{"compound": "In3BiS4", "space_group": "Cc, no. 9", "method": "r2SCAN + SOC", "remark": "The undoped crystal's own electrons and holes change the coefficient by 10 μV/K or more up to 10¹⁸ per cm³ at 600 K and up to 10¹⁹ at 900 K, and the second set's often at heavier doping and lower temperature too. Those values, of which some even have their sign reversed, hang on the gap, and on giving electrons and holes the same relaxation time. r2SCAN usually makes a gap too narrow. HSE06 gives these bands a gap of 1.05 eV", "electrical conductivity per relaxation time σ/τ of the undoped material in its most conductive direction at 600 K [×10¹⁸ per Ω m s]": 0.0039, "electrical conductivity per relaxation time σ/τ of the undoped material in its most conductive direction at 900 K [×10¹⁸ per Ω m s]": 0.089, "undoped σ/τ along the second-best conducting axis at 600 K [×10¹⁸ per Ω m s]": 0.0022, "undoped σ/τ along the second-best conducting axis at 900 K [×10¹⁸ per Ω m s]": 0.051, "σ3/τ (undoped, 600 K) [×10¹⁸ per Ω m s]": 0.0021, "σ3/τ (undoped, 900 K) [×10¹⁸ per Ω m s]": 0.048}
{"compound": "PtSe2O5", "space_group": "C2/c", "method": "r2SCAN+rVV10", "energy spacing of the two uppermost valence bands [eV]": 0.53}
{"compound": "PtSi3P2", "space_group": "P1", "system": "electrons", "method": "r2SCAN + SOC", "remark": "The undoped crystal's own electrons and holes change the coefficient by 10 μV/K or more up to 10¹⁸ per cm³ at 900 K, and the second set's often at heavier doping and lower temperature too. Those values hang on the gap, and on giving electrons and holes the same relaxation time. r2SCAN usually makes a gap too narrow. HSE06 gives these bands a gap of 1.00 eV", "S (300 K, doping 1e+18 cm⁻³) [uV/K]": -368, "S (300 K, doping 1e+19 cm⁻³) [uV/K]": -182, "S (300 K, doping 1e+20 cm⁻³) [uV/K]": -61, "S (300 K, doping 1e+21 cm⁻³) [uV/K]": -45}
{"compound": "tetradymite (Bi2Te2S)", "space_group": "R-3m", "method": "r2SCAN + SOC", "remark": "The undoped crystal's own electrons and holes change the coefficient by 10 μV/K or more up to 10¹⁸ per cm³ at 300 K, up to 10¹⁹ at 600 K and up to 10²⁰ at 900 K, and the second set's often at heavier doping and lower temperature too. Those values, of which some even have their sign reversed, hang on the gap, and on giving electrons and holes the same relaxation time. r2SCAN usually makes a gap too narrow. HSE06 gives these bands a gap of 0.18 eV", "undoped thermopower at 300 K with ∇T along a [uV/K]": -176, "Sc (undoped, 300 K) [uV/K]": 168, "Sc (undoped, 600 K) [uV/K]": 217, "Sc (undoped, 900 K) [uV/K]": 239}
{"compound": "LiBSe2", "space_group": "I-42d, no. 122", "method": "derived from diffusion Monte Carlo on cohesion (with LDA's fixed nodes) and from the RPA on formation and cohesion (on r2SCAN's orbitals)", "cohesive energy missed by the RPA [eV/atom]": 0.24}
{"compound": "W3Mo", "space_group": "Immm", "method": "r2SCAN", "average volume of tungsten atoms by Bader partitioning [Å³]": 16.2, "average volume of molybdenum atoms by Bader partitioning [Å³]": 14.8}
{"compound": "Ba3Nb2O18P4", "space_group": "P-1, no. 2", "method": "r2SCAN", "E above hull [meV atom⁻¹]": 0.0, "atomisation energy per atom [eV/atom]": 6.02, "ρ_calc [g/cm3]": 4.08}
{"compound": "Pt2Ru2La5", "space_group": "Cmce, no. 64", "method": "r2SCAN", "principal EFG component Vzz at the Ru site [×10²¹ V/m²]": -6.50, "EFG asymmetry parameter η at the Ru site": 0.17, "Ru quadrupolar coupling constant CQ (absolute value) [MHz]": 72.3, "highest-frequency Ru NQR line [MHz]": 21.6}
{"compound": "Rh2NiSe4", "space_group": "C2/m, no. 12", "method": "HSE06", "calculated VBM–CBM gap [eV]": 0.11}
{"compound": "GaBN2", "space_group": "P-6m2, no. 187", "method": "LDA (VWN)", "calculated lowest direct band-gap energy E_dir [eV]": 1.842}
{"compound": "Be4Te3Se", "space_group": "P-4m2, no. 115", "system": "Te on the Se site, in the growth limit that most favours this defect", "method": "r2SCAN with HSE06 band edges", "remark": "Its formation energy is below zero at every Fermi level, so either the crystal takes up this defect in bulk, or a competing phase that would limit it isn't listed", "energy of formation for net charge 0 with the electron chemical potential at the VBM [eV]": -0.16}
{"compound": "NbCaB4", "space_group": "P6/mmm, no. 191", "method": "PBEsol", "softest optical mode frequency at q = 0 (negative if unstable) [cm^-1]": 209.8}
{"compound": "Cu3Sb", "space_group": "I4/mmm", "method": "vdW-DF-cx", "average volume per atom [A^3/atom]": 14.5}
{"compound": "Sc2AlTe", "space_group": "Cmcm", "method": "r2SCAN", "modulus of rigidity (G) [GPa]": 40, "Young's modulus (Y) [GPa]": 100}
{"compound": "PdHf2Sb3", "space_group": "P-4m2, no. 115", "method": "HSE06", "average DOS within approximately ±0.2 eV of the Fermi level [states/eV per atom]": 0.342}
{"compound": "NaTlTeSe4", "space_group": "Cm", "method": "MACE-MPA-0 (machine-learned potential)", "bulk modulus K [GPa]": 17}
{"compound": "AuTi6Sb", "space_group": "Pm-3, no. 200", "method": "r2SCAN", "Ti-projected spin moment magnitude from a calculation with spin-orbit coupling [μ_B]": 0.18}
{"compound": "GaAg2Y3", "space_group": "P-3m1, no. 164", "method": "r2SCAN", "N(EF) [per eV per atom]": 0.69}
{"compound": "K6H2I3Cl", "space_group": "C2/m, no. 12", "method": "r2SCAN+rVV10", "3p orbital population per Cl atom (occupied states)": 5.8, "Cl 3p-band center vs. VBM (occupied states) [eV]": -2.55}
{"compound": "wolframite indium orthoniobate", "method": "LMBJ", "CBM effective mass [m₀]": 3.12}
{"compound": "GaCd2AgSe2S2", "space_group": "Cm, no. 8", "method": "an optimally tuned hybrid (PBE-based)", "tuned short-range exact-exchange mixing parameter [%]": 33.4, "spread of the Wannier function used for tuning [Å²]": 2.84}
{"compound": "ZnBeSi2P4", "space_group": "I-4, no. 82", "system": "Al incorporated on the Zn sublattice", "method": "HSE06", "(+/0) thermodynamic transition level above the valence band edge [eV]": 1.92, "(+/0) thermodynamic transition level below the conduction band edge [eV]": 0.05}
{"compound": "Si(100) deposited on AlInAs2(001) [zincblende (100)]", "method": "r2SCAN+rVV10", "separation work [J m-2]": 1.60, "d_min (film–substrate) [angstrom]": 2.46, "potential step due to the interface dipole [eV]": 0.811}
{"compound": "Ta2ZnAl", "space_group": "Amm2", "system": "+3% biaxial strain in the (001) plane", "method": "PET-MAD-S 1.6 (machine-learned potential)", "softest optical mode frequency at q = 0 (negative if unstable) [cm^-1]": 75.55}
{"compound": "SnSiCo6Ge4", "space_group": "P6/mmm", "method": "LDA", "remark": "doubtful: it includes the strain energy of another functional's geometry", "enthalpy of formation [eV/atom]": -0.34}
{"compound": "KGaO2", "space_group": "I-42d", "method": "r2SCAN", "energy separation between the CBM and the opposite-spin conduction band edge [eV]": 0.00, "CB to CB+1 separation ΔE at the CBM k-point [eV]": 3.77, "minimum energy spacing between the highest and second-highest valence bands near the band edge [eV]": 0.13, "effective hole mass mh* along the direction of smallest mass [m₀]": 2.61, "largest principal effective mass of holes [m₀]": 5.82, "abs(Ev↑ − Ev↓) [eV]": 0.00}
{"compound": "CdAu2F8", "space_group": "P4/mcc", "method": "r2SCAN", "bulk/shear modulus ratio": 1.36, "longitudinal acoustic velocity [km s⁻¹]": 2.86, "shear-wave speed cs [km s⁻¹]": 1.75, "average sound speed v_avg [km s⁻¹]": 1.93, "Debye temperature TD [K]": 230, "minimum lattice contribution to the thermal conductivity [W/m·K]": 0.57}
{"compound": "Pt8Au", "space_group": "Immm", "method": "r2SCAN", "enthalpy of formation [eV/atom]": 0.03}
{"compound": "Ti2ZnGa", "space_group": "P4/mmm", "system": "+1.2% biaxial strain in the (001) plane", "method": "TM", "calculated VBM–CBM gap [eV]": 0.00}
{"compound": "SnCsSb", "space_group": "R3m, no. 160", "method": "PBEsol", "average volume per atom [A^3/atom]": 40.3}
{"compound": "PIO4", "space_group": "C2/c, no. 15", "method": "r2SCAN", "3p orbital population per P atom (occupied states)": 1.0, "P 3p-band center vs. VBM (occupied states) [eV]": -5.83, "5p orbital population per I atom (occupied states)": 3.2, "I 5p-band center vs. VBM (occupied states) [eV]": -3.48, "2p orbital population per O atom (occupied states)": 4.9, "O 2p-band center vs. VBM (occupied states) [eV]": -3.66}
{"compound": "CeNaP2Se6", "space_group": "P2_1/c, no. 14", "method": "BLYP", "lattice parameter a [angstrom]": 13.042, "unit-cell edge length b [angstrom]": 7.977, "c lattice constant [angstrom]": 12.163, "unit-cell angle β [deg]": 113.42}